Mg12In3Al [P4/mmm]; r2SCAN meta-GGA; interband ε2 at 0.5 eV 63; interband ε2 at 0.75 eV 24; interband ε2 at 1 eV 58; interband ε2 at 1.25 eV 65; interband ε2 at 1.5 eV 29; interband ε2 at 2 eV 15
CaLaAgTe3 [P21/m]; r2SCAN+rVV10; E_above_hull 21 meV/atom; cohesive energy Ec 4.30 eV atom⁻¹; mass density 5.95 g/cm^3; formation energy E_f calculated with spin–orbit coupling (SOC) -1.436 eV atom⁻¹
Hf2PdGa [P4/mmm]; r2SCAN meta-GGA; N(EF) 0.62 per eV per atom
TiTa4 [R-3m]; PET-OMat-S (machine-learned potential) (remark: without LO-TO splitting); highest-frequency Γ mode without LO–TO splitting 171 cm⁻¹
CrFeNi6 [P4/mmm]; r2SCAN meta-GGA; saturation magnetization 1.28 T; spin polarization at the Fermi level 24 %
Sr2NiPt4Ge3 [P-4m2]; r2SCAN meta-GGA; Drude plasma energy ħΩ_p 3.40 eV; Fermi velocity vF (rms) 4.08 ×10⁵ m/s; figure of merit ρ0λ 18.6 ×10⁻¹⁶ Ω m²; minimum plasma frequency 1.83 eV; plasma frequency along the direction where it is highest 3.96 eV; ρ × λ (best axis) 14.0 ×10⁻¹⁶ Ω m²
ordered inverse spinel Mg2TiO4, Ti_Mg center, site 4a at 0 0.25 0; r2SCAN with HSE06 band edges; spectral width of the emission at room temperature (h⁺ capture, initial q = +1) 0.64 eV
BaBi2S6 [C2/m]; HSE06 hybrid DFT; calculated E_gap 0.9 eV
SrAlF6 [Fm-3m], +3.6% biaxial strain in the (001) plane, other dimensions held; HSE06 hybrid DFT (remark: without LO-TO splitting); highest-frequency Γ mode without LO–TO splitting 568 cm⁻¹
LaTa2Ru2 [I4/mmm]; r2SCAN meta-GGA; ε′(633 nm) 4.0; Im(ε) at 633 nm 22
Eu2(CO3)3 [C2]; r2SCAN meta-GGA; formation energy from the elements -2.2 eV atom⁻¹
KCaBr3 [Pnma]; r2SCAN+rVV10; √⟨u_a²⟩ of K at 298 K 0.165 angstrom; rms displacement of K along the b axis at 298 K 0.204 angstrom; root mean square atomic displacement (K, ∥ c, 298 K) 0.196 angstrom; √⟨u_a²⟩ of Ca at 298 K 0.124 angstrom; rms displacement of Ca along the b axis at 298 K 0.132 angstrom; root mean square atomic displacement (Ca, ∥ c, 298 K) 0.140 angstrom